First-principles data

crystal & symmetry & theory & net magnetic moment [μB per formula unit] \\
\hline
SrPaF7 & P21/m & DFT (r2SCAN) & 0.00 \\